Within r²SCAN, the 119Sn Mössbauer spectrum of MgNiSn3 [Cmmm, no. 65] is found to have a mean isomer shift δ with respect to CaSnO3 or SnO2 of 2.03 mm/s. Within r2SCAN+rVV10, the 119Sn Mössbauer spectrum of Ge2Sn3Te6 [R-3m, no. 166] is found to have a mean isomer shift δ with respect to CaSnO3 or SnO2 of 2.97 mm/s. Within r²SCAN, the 119Sn Mössbauer spectrum of GaLa2Pd3Sn4 [P-4m2, no. 115] is found to have a mean isomer shift δ with respect to CaSnO3 or SnO2 of 1.77 mm/s. Within r2SCAN+rVV10, the 119Sn Mössbauer spectrum of AsSe3Sn4 [I4/mmm, no. 139] is found to have a mean isomer shift δ with respect to CaSnO3 or SnO2 of 3.35 mm/s. Within r2SCAN+rVV10, the 119Sn Mössbauer spectrum of Se5Sn5Te [C2/m, no. 12] is found to have a mean isomer shift δ with respect to CaSnO3 or SnO2 of 3.19 mm/s.